Calculated properties

F9 Na2 Pb1 Rb3 [#164]; r²SCAN; energy above hull (E_hull): 25 meV per atom; E_coh: 3.73 eV/atom; density: 4.38 g/cc; ΔH_f (incl. SOC): -2.707 eV/atom
Ca6 Ge2 O1 [#225]; HSE06 + SOC; intrinsic conductivity normalised by the relaxation time τ at 600 K: 0.0067 ×10¹⁸ per Ω m s; intrinsic conductivity normalised by the relaxation time τ at 900 K: 0.15 ×10¹⁸ per Ω m s